formula & symmetry & case & theory & remark & result \\
\hline
CuHg2BS4 & I-4 & (100) surface, ending in S over S & r2SCAN & - & tensile surface stress τ averaged over in-plane directions 0.3 N/m \\
Pt$_{2}$Te & C2/m & - & r2SCAN & - & ⟨q$_{Bader}$⟩(Pt) -0.27 e; ⟨q$_{Bader}$⟩(Te) 0.55 e \\
verneite (Na$_{2}$Ca$_{3}$Al$_{2}$F$_{14}$) & - & - & r2SCAN & - & Fröhlich polaron constant α of conduction electrons 4.91; E$_{b}$ (electron polaron) 256 meV; electron effective mass including polaronic renormalisation 2.2 m_e; dimensionless Fröhlich hole–phonon coupling constant 33.4; mean longitudinal optical phonon energy 49 meV \\
LiH$_{2}$AsO$_{4}$ (lithium dihydrogen arsenate) & Pna2$_{1}$ & - & r2SCAN & without LO-TO splitting & maximum zone-center phonon frequency (no LO-TO splitting) 2854 cm^-1 \\
Sr₄AgN & No. 14 & - & r2SCAN & - & 4d-projected electron count per Ag site in the occupied bands 9.9; normalized first moment of the occupied Ag 4d projected density of states about E$_{F}$ -4.86 eV; 2p-projected electron count per N site in the occupied bands 4.9; normalized first moment of the occupied N 2p projected density of states about E$_{F}$ -1.93 eV \\
RbLi2BiBr3Cl3 & P1 & +0.5% biaxial strain in the (100) plane & r2SCAN & - & total (electronic + ionic) dielectric constant 10 \\
CrH$_{3}$ (chromium trihydride) & R$\bar{3}$c & - & HSE06 & - & computed lowest direct bandgap 3.03 eV \\
Ga$_{3}$O$_{3}$N & P$\bar{6}$ & - & r2SCAN & - & ratio of bulk modulus to shear modulus 3.26; longitudinal sound velocity v$_{L}$ 6.50 km/s; transverse elastic wave velocity v$_{t}$ 3.03 km/s; average elastic wave velocity v$_{m}$ 3.41 km/s; Debye temperature (Θ$_{D}$) 433 K; minimum phonon thermal conductivity 1.3 W/(m·K) \\
cubic Nb$_{3}$Te (110)/cubic AlP (110) junction & - & - & r2SCAN+rVV10 & this method failed a lab check: work of separation & ideal work of separation 3.60 J/m² \\
KBa$_{2}$AcS$_{4}$ & P2/m & - & r2SCAN+rVV10 & - & electron effective mass m$_{n}$* (density of states) 0.67 m_e; effective density of states in the conduction band at 300 K 1.4e+19 per cm³; energy separation between the two lowest conduction bands 1.77 eV; effective hole mass 1.6 m_e; density-of-states mass m$_{d}$* for holes 1.9 m_e; N$_{V}$ (300 K) 6.4e+19 per cm³ \\
SrSc$_{5}$Al$_{3}$ & P6$_{3}$/mcm & - & r2SCAN & - & shear modulus 43.2 GPa; Young's modulus of elasticity 104 GPa; negative ratio of transverse to axial strain 0.21; theoretical density 3.14 g/cc; bulk modulus under hydrostatic loading 58.9 GPa; universal anisotropy index A^U 0.05 \\
Cc Cu2SiSe3(010) on Pnma BaCu2S2(100) & - & - & r2SCAN+rVV10 & - & ideal work of separation 0.86 J/m²; shortest distance across the interface 2.12 Å; interface dipole barrier 1.53 eV \\
HfO2 & C2/m & - & r2SCAN & - & hole eff. mass (13° from bc-plane normal) 1.3 m_e; m$_{h}$* along b 2.3 m_e; hole eff. mass (13° from c) 7.5 m_e \\
MoMnGaC & P$\bar{6}$m2 & - & r2SCAN + spin-orbit coupling & - & Mo orbital moment for magnetization along the c axis -0.005 Bohr magnetons; orbital moment of Mo for a-axis magnetisation -0.003 Bohr magnetons \\
cubic HoTl (110) on a monoclinic HfZrO$_{4}$ (10$\bar{2}$) [ferroelectric hafnia (210)] substrate & - & - & r2SCAN+rVV10 with HSE06 band edges & this method failed a lab check: a barrier's change between two metals on one substrate; 4f levels left out & φ$_{Bn}$ 1.17 eV; φ$_{Bp}$ 4.55 eV \\
SrCu2Al3 & P6/mmm & - & optB88-vdW & - & ΔE$_{f}$ -0.4 eV per atom \\
KRaAs & Pnma & - & r2SCAN+rVV10 & - & computed lowest direct bandgap 0.70 eV; computed E$_{g}$ (with SOC) 0.65 eV \\
AgAl$_{3}$ & Pmmn & - & PET-OMAD-S (machine-learned potential) & - & ΔE$_{f}$ 0.0 eV per atom \\
YAgTe$_{2}$ & P2$_{1}$/c & - & r2SCAN & - & band gap E$_{g}$ neglecting spin-orbit coupling (r2SCAN) 0.73 eV \\
Li6WO6 & R-3 & - & r2SCAN & - & total (electronic + ionic) dielectric constant 15 \\
indium vanadate-V & - & In$_{\mathrm{i}}$, in the growth that favours it most & r2SCAN with HSE06 band edges & further charges may be stable & E$_{form}$ at the VBM (q = +3) -3.74 eV \\
CsPb$_{2}$VI$_{8}$ & P$\bar{1}$ & - & r2SCAN+U+rVV10 & - & magnetization M 0.0 μ_B/atom \\
TiNb$_{4}$Mo$_{3}$ & Pmmm & - & r2SCAN & - & theoretical density 8.72 g/cc; formation energy ΔE$_{cp}$ relative to the most competing phases 22 meV atom⁻¹; E$_{coh}$ per atom 6.00 eV per atom; N(E$_{F}$) 0.94 per eV per atom \\
Ca$_{4}$YIn$_{5}$ & P4/mmm & - & r2SCAN+D3(BJ)+SOC & doubtful: it includes the strain energy of another functional's geometry & ΔE$_{f}$ -0.6 eV per atom \\
Rb$_{2}$La$_{2}$PuO$_{6}$ & C2/m & - & r2SCAN & - & atomic volume 21 Å³/atom \\
Ruddlesden-Popper barium orthostannate & I4/mmm & - & TPSS & - & computed band-gap energy 3.0 eV \\
P-6m2 WN(10-12) on Fddd Sc2Te3(001), fit 2 & - & - & r2SCAN+rVV10 & - & shortest distance across the interface 2.69 Å; interface dipole barrier -0.197 eV \\
La4Ti3O12 & R-3 & - & r2SCAN & - & ΔE$_{f}$ -3.6 eV per atom \\
Pb$_{2}$HgUO$_{8}$ & Pmmm & - & r2SCAN & - & magnetization M 0.0 μ_B/atom \\
Sr3CaMn2O5S2 & I-4m2 & - & r2SCAN & - & single-crystal elastic constant C11 193 GPa; single-crystal elastic constant C12 72.0 GPa; single-crystal elastic constant C13 49.1 GPa; single-crystal elastic constant C33 136 GPa; single-crystal elastic constant C44 13.5 GPa; single-crystal elastic constant C66 67.5 GPa \\
TaNbO$_{5}$ & Cc & - & r2SCAN & - & frequency of the most intense IR-active phonon 599 cm^-1; integrated IR intensity (strongest peak) 2847 km/mol; IR intensity summed over all modes 14741 km/mol; highest infrared-active longitudinal optical mode frequency 1001 cm^-1 \\
Y$_{6}$NiSi$_{2}$S$_{14}$ & P3 & - & r2SCAN & without scattering by spins & κ$_{L}$ along a at 300 K (BTE, r2SCAN) 1.70 W/(m·K); κ$_{ph}$(300 K) parallel to b from the Peierls–Boltzmann equation at the r²SCAN level 1.70 W/(m·K); lattice thermal conductivity κ$_{L}$ in the c direction at 300 K from the phonon BTE with the r2SCAN functional 1.89 W/(m·K); directionally averaged lattice thermal conductivity κ$_{l}$ at 300 K for a monoisotopic composition (Peierls–Boltzmann equation, r2SCAN) 1.78 W/(m·K); highest principal lattice thermal conductivity (LTC) at 300 K from an r2SCAN phonon BTE calculation 1.89 W/(m·K) \\